First-principles data

Within r2SCAN meta-GGA, cubic Ni3 Sn7 in #229 is found to have a volume of the unit cell of 815.6 Å³ and a number of formula units Z of 4.
Within DFT (PBEsol), trigonal Cd5 S5 Sn1 Te1 in #156 is found to have a conventional cell volume of 261.4 Å³ and a number of atoms in the cell of 12.
Within DFT (PBEsol), tetragonal Hf2 Rh3 Ti1 in #123 is found to have a volume of the conventional unit cell of 96.13 Å³ and a number of formula units Z of 1.
Ba2Rh2Zn in C2/c was studied in DFT (PBEsol), where its volume of the unit cell equals 470.7 Å³, its number of formula units Z equals 4 and its volume per atom equals 23.53 Å³.
Ta3VN4O4 in Cm was studied in DFT (PBEsol), where its unit cell volume (24 atoms) equals 309.6 Å³.
trigonal Hg1 Se2 Zn1 in #156 was studied in optB88-vdW, where its volume of the conventional unit cell (12 atoms) equals 323.1 Å³.
Within r2SCAN+rVV10, NbSeI in R3m is found to have a conventional cell volume (hexagonal axes) of 955.1 Å³ and a number of formula units Z of 12.
trigonal Cd2 Hg1 Mg3 S6 in #156 was studied in DFT (PBEsol), where its volume of the unit cell equals 285.4 Å³, its number of atoms in the cell equals 12 and its volume per atom equals 23.78 Å³.